Ga2Ti [P6/mmm] by DFT (PBE) => net moment per formula unit 0.34 μB
AcBa2NbO6 [Imm2] by r2SCAN meta-GGA => total spin moment per formula unit 0.00 μB
Ga3NdZn [I-4m2] by r2SCAN meta-GGA (remark: 4f moments left out) => M_tot per f.u. 0.00 μ_B
AlCo8Nb2Ta [R3m] by DFT (PBEsol) => total spin moment 0.03 μB/formula unit
GeILaZn [P-3m1] by r²SCAN+D4 => net magnetic moment 0.00 μB per formula unit
CrCuF4 [Cmmm] by DFT (PBEsol) => net magnetic moment 3.0 μB/formula unit
Ga2N [R-3m] by r2SCAN meta-GGA => total magnetic moment 0.00 μB per formula unit
Sc3MgSi [I4/mmm] by r2SCAN meta-GGA (remark: the magnetic order is undecided) => magnetic moment 0.8 μB per formula unit
Pt2Sc5 [C2/c] by r2SCAN meta-GGA => magnetic moment 0.00 μB per formula unit
Au2Mo3Si4 [I4/mmm] by r2SCAN meta-GGA => total magnetic moment 0.00 μB per formula unit
In4PbTe7 [Pmn21] by r²SCAN+rVV10 => total spin moment 0.00 μB per formula unit
full-Heusler Co2CrGe by DFT (PBEsol) => total spin moment 4.0 μB per formula unit
Co3Cu2Ni2 [C2/m] by r2SCAN meta-GGA (remark: another spin order may be lower) => magnetic moment per formula unit 6.89 μB
Cu2Ga2TaSe5 [P1] by r²SCAN+rVV10 => magnetic moment per formula unit 0.12 μB
BaCu2Ge2 [I4/mmm] by DFT (PBE) => magnetic moment 0.00 μB per formula unit
F3Lu [R-3c] by r²SCAN+U+rVV10 => magnetic moment 0.00 μB per formula unit
CeTe [Fm-3m] by r²SCAN+rVV10 => magnetic moment 1.29 μB per formula unit
Li4Pd3As [I4/mmm] by r2SCAN meta-GGA => total spin moment 0.00 μB/formula unit
Mn3SSe2 [C2/m] by HSE06 hybrid DFT => magnetic moment 0.00 μB/formula unit
KPd3Bi4 [P-3m1] by r2SCAN meta-GGA => magnetic moment per formula unit 0.00 μB
GeLiZn [P-6m2] by r2SCAN meta-GGA => magnetic moment 0.00 μB/formula unit
BDy3O9W [P63] by r2SCAN meta-GGA (remark: 4f moments left out) => magnetic moment 0.00 μB per formula unit
MnO6Sn2Zn [R3] by BEEF-vdW (remark: other calculations of this phase find no net moment) => total magnetic moment per formula unit 4.99 μB
FeNi5Pd2 [I4/mmm] by r²SCAN+rVV10 => total magnetic moment 7.07 μB/formula unit